Simulation summary

* BaGa2Ge2O8 in P2_1/c, monoclinic, silicon substitutional on gallium, site 4e at 0.07 0.69 0.06, in the growth that favours it most: r2SCAN with HSE06 band edges formation energy at the VBM for charge state +1 -3.44 eV, formation energy at the VBM for charge state -1 6.28 eV
* chalcopyrite-type CuPN2, magnesium substitutional on copper, in equilibrium with the phases into which the crystal would decompose: r2SCAN with HSE06 band edges formation energy at the VBM for charge state +1 0.81 eV, formation energy at the VBM for charge state 0 4.04 eV
* Bi2W2O9 in Pbcn, orthorhombic, lead substitutional on bismuth, in the growth that favours it most: r2SCAN with HSE06 band edges formation energy at the VBM for charge state 0 1.61 eV, formation energy at the VBM for charge state -1 2.62 eV
* CuAlBr4 in P-42c, Cu vacancy, in equilibrium with the phases into which the crystal would decompose: r2SCAN+rVV10 with HSE06 band edges (remark: further charges may be stable) formation energy at the VBM for charge state 0 0.55 eV, formation energy at the VBM for charge state -1 1.49 eV